DFT results

Crystal; Space group; Method; Isochoric heat capacity (50 K) [J/(mol K)]; Isochoric heat capacity (100 K) [J/(mol K)]; Isochoric heat capacity (200 K) [J/(mol K)]; Isochoric heat capacity (298 K) [J/(mol K)]; Isochoric heat capacity (600 K) [J/(mol K)]; Isochoric heat capacity (1000 K) [J/(mol K)]
Zr5Ni4Al; P4/m; DFT (r2SCAN); 70; 162; 221; 236; 246; 248
RbNa2Au3As2; R-3m; r2SCAN+rVV10; 104.8; 160.8; 188.0; 194.4; 198.4; 199.2